Calculated properties

compound  system  method  length of lattice vector a [Å]  lattice parameter c [Å]  D_calc [g/cc]  ⟨dNN⟩ [Å]  minimum distance from Ti to its nearest neighbors [Å]  longest center-to-vertex distance in the Ti coordination polyhedron [Å]  expt.
hexagonal TiB2  P = 1.5 GPa  PBEsol  3.012  3.177  4.621  1.945  2.356  2.356  TiB2 (P6/mmm) at ambient pressure: density = 4.51 g/cm³ (fibre); TiB2 (hexagonal, P6/mmm) at ambient pressure: a = 3.03, c = 3.229 Å